{"compound": "Li2Mn3TeO8", "space_group": "C2/c", "method": "hybrid DFT (HSE06)", "theoretical electronic band gap [eV]": 2.0}
{"compound": "triclinic C10H6N2O4", "space_group": "P-1", "system": "vacant hydrogen site (Va_H), site 2i at 0.07 0.11 0.45, in equilibrium with the phases into which the crystal would decompose", "method": "r2SCAN+rVV10 with HSE06 band edges", "midgap formation energy [eV]": 0.33}
{"compound": "Cd3ZnO4", "space_group": "Pmn21", "method": "DFT (r2SCAN)", "density ρ [g/cm³]": 7.59, "energy relative to the most stable decomposition products [meV/atom]": 33, "crystal binding energy relative to isolated atoms [eV/atom]": 3.32, "DOS at the Fermi level [per eV per atom]": 0.01}
{"compound": "Rh3F4", "space_group": "P-1", "method": "DFT (r2SCAN)", "magnetization M [μ_B/atom]": 0.0}
{"compound": "monoclinic AgBO2 (silver metaborate)", "space_group": "Cc", "system": "holes in the valence band", "method": "r2SCAN + spin-orbit coupling", "S (900 K, doping 1e+18 cm⁻³) [uV/K]": 701, "S (900 K, doping 1e+19 cm⁻³) [uV/K]": 503, "S (900 K, doping 1e+20 cm⁻³) [uV/K]": 306, "S (900 K, doping 1e+21 cm⁻³) [uV/K]": 119}
{"compound": "LaB5O9", "space_group": "P21/c", "system": "at 600 K", "method": "DFT (r2SCAN)", "lattice thermal conductivity along the a axis [W/m·K]": 2.8, "κph ∥ b [W/m·K]": 1.8, "c-axis phonon thermal conductivity kph [W/m·K]": 2.6}
{"compound": "tetragonal MoPd2Au", "space_group": "P4/mmm", "method": "DFT (r2SCAN)", "bare intraband plasma frequency ħω_p [eV]": 6.41, "lowest bare plasma energy over all polarisations [eV]": 5.01, "lowest plasmon energy ħω_pl [eV]": 9.84, "localized surface plasmon resonance quality factor −ε1/ε2 at 633 nm": 0.07, "percentage of solar radiation absorbed by an opaque slab [%]": 33, "VLT (10 nm film) [%]": 17}
{"compound": "antiferroelectric sodium cyanide", "space_group": "Pmmn", "method": "DFT (r2SCAN)", "bulk modulus B [GPa]": 26}
{"compound": "monoclinic SnBr4·5H2O", "space_group": "C2/c", "method": "r2SCAN+rVV10", "zz component of the Sn electric-field-gradient tensor in its principal axis system [×10²¹ V/m²]": -3.87, "electric field gradient asymmetry η at the tin nucleus": 0.23}
{"compound": "tetragonal Y5Sb4As", "space_group": "I4/mmm", "method": "r2SCAN+rVV10", "resistivity × MFP, worst axis [×10⁻¹⁶ Ω m²]": 89.6}
{"compound": "monoclinic AgGaTeS", "space_group": "Cc", "system": "antimony substitutional on tellurium (Sb_Te)", "method": "the study of a defect (r2SCAN+rVV10, against HSE06's band edges)", "formation energy of the defect with the Fermi level at mid-gap, under growth conditions that favour it [eV]": 0.96}
{"compound": "rhombohedral Y6WO12", "space_group": "R-3", "method": "phonons at Γ and the response to a field (r2SCAN)", "ε_static as supplied to AMSET": 22.5, "effective energy of the polar optical phonons [meV]": 69}
{"compound": "(WO3)0.4(PbO)0.22(TeO2)0.38 glass", "method": "r2SCAN+rVV10", "remark": "a learned potential made the glass", "density ρ [g/cm³]": 6.54}
{"compound": "monoclinic Ac5As2O10Cl", "space_group": "C2/m", "method": "DFT (r2SCAN)", "mean Bader basin volume V_Bader of Ac [Å3]": 22.4, "mean Bader basin volume V_Bader of As [Å3]": 16.4, "mean Bader basin volume V_Bader of O [Å3]": 15.4, "mean Bader basin volume V_Bader of Cl [Å3]": 31.6}
{"compound": "hexagonal YHCl2", "space_group": "P6_3/mmc", "system": "-0.5% uniaxial strain along [1-100]", "method": "rVV10", "mean atomic volume [Å3/atom]": 20}
{"compound": "monoclinic Nb2VO7", "space_group": "P2_1", "method": "r2SCAN+U+rVV10", "remark": "the magnetic order is undecided", "magnetization M [μ_B/atom]": 0.1}
{"compound": "ZnAl8", "space_group": "I4/mmm", "method": "DFT (r2SCAN)", "E_f [eV/atom]": 0.0}
{"compound": "tetragonal Zn4BeS5", "space_group": "I-4m2", "method": "derived from HSE06 and from an estimate of the branch point (r2SCAN)", "shifted CNL position E_CNL − EC [eV]": -1.895}
{"compound": "chromium aluminium carbide MAX phase", "method": "DFT-PBEsol", "effective isotropic shear modulus μ [GPa]": 146, "E (polycrystalline average) [GPa]": 353, "isotropic Poisson's ratio": 0.210, "elastic stiffness coefficient c11 [GPa]": 395, "elastic stiffness coefficient c12 [GPa]": 90.2, "elastic stiffness coefficient c13 [GPa]": 118, "experimental value": "shear modulus 121 GPa (ceramic), Young's modulus 285 GPa (ceramic), Poisson's ratio 0.2"}
{"compound": "triclinic Cu2PO4", "space_group": "P-1", "method": "DFT (r2SCAN)", "μ_0M_s [T]": 0.009, "spin polarization P at the Fermi energy [%]": -60}
{"compound": "rocksalt calcium monosulfide", "system": "at 600 K", "method": "DFT (r2SCAN)", "lattice thermal conductivity [W/m·K]": 12, "kL (no isotope scattering) [W/m·K]": 12, "κph with boundary scattering for 100 nm grains [W/m·K]": 8.4, "lattice component of thermal diffusivity [mm²/s]": 6.6, "constant-volume volumetric heat capacity ρc_v [MJ/(m³ K)]": 1.76, "Cv-weighted anharmonic phonon linewidth as % of frequency": 1.9}
{"compound": "tetragonal Mg2InGa", "space_group": "P4/mmm", "method": "DFT (r2SCAN)", "hyperbolic bandwidth [eV]": 0.05, "mean interband ε″ (800–2500 nm)": 21}
{"compound": "orthorhombic CaAl2Se4", "space_group": "Cccm", "system": "n-type carriers", "method": "r2SCAN + spin-orbit coupling", "largest ratio of power factor to scattering time at 300 K with a thermopower of at least 100 μV/K in magnitude [×10¹⁰ W/(m K² s)]": 19}
{"compound": "orthorhombic NaCl3 (sodium trichloride)", "space_group": "Pnma", "system": "n-type carriers", "method": "r2SCAN + spin-orbit coupling", "S (300 K, doping 1e+18 cm⁻³) [uV/K]": -736, "S (300 K, doping 1e+19 cm⁻³) [uV/K]": -538, "S (300 K, doping 1e+20 cm⁻³) [uV/K]": -341, "S (300 K, doping 1e+21 cm⁻³) [uV/K]": -152}
{"compound": "tetragonal BaMg4Sn8", "space_group": "I4/mmm", "method": "DFT (r2SCAN)", "shear modulus μ [GPa]": 5.3, "E-modulus [GPa]": 15.3, "negative ratio of transverse to axial strain": 0.44, "density ρ [g/cm³]": 5.66, "bulk modulus B [GPa]": 43.8, "AU": 2.2}
{"compound": "AlSiCN", "space_group": "P3m1", "method": "r2SCAN+rVV10", "density ρ [g/cm³]": 3.25, "energy relative to the most stable decomposition products [meV/atom]": 30, "crystal binding energy relative to isolated atoms [eV/atom]": 6.24}
{"compound": "hexagonal Cs6PbS4", "space_group": "P6_3mc", "method": "r2SCAN+rVV10", "minimum Pb–S interatomic distance [Å]": 2.74, "minimum Cs–S interatomic distance [Å]": 3.41}
{"compound": "antiperovskite Ca3SnO", "space_group": "Pm-3m", "system": "+1.5% biaxial strain in the (110) plane, other dimensions held", "method": "PBE0", "theoretical electronic band gap [eV]": 1.1}
{"compound": "monoclinic Zn5HgO6", "space_group": "C2/m", "method": "PBEsol+D3(BJ)", "mean atomic volume [Å3/atom]": 10}
{"compound": "monoclinic NaYZnSe3", "space_group": "P2_1/m", "method": "r2SCAN+rVV10", "electron effective mass [m₀]": 0.57}
{"compound": "orthorhombic ScVAl", "space_group": "Imma", "method": "DFT (r2SCAN)", "remark": "metallic, and in good metals electrons carry most of the heat", "B/G": 1.65, "longitudinal sound velocity vL [km/s]": 6.66, "vt [km/s]": 3.85, "average speed of sound [km/s]": 4.28, "ΘD [K]": 484, "κph,min [W/m·K]": 1.2}
{"compound": "trigonal TiTaGaC", "space_group": "P-3m1", "system": "-3% biaxial strain in the (0001) plane", "method": "DFT-PBEsol", "wavenumber of the lowest-lying optical phonon at the Brillouin zone centre (negative if imaginary) [cm-1]": 77.99}